Simulation summary

PET-OMat-S (machine-learned potential) predicts that sulvanite-type Cu3TaS4 has a unit-cell volume (8 atoms) of 169.1 Å³.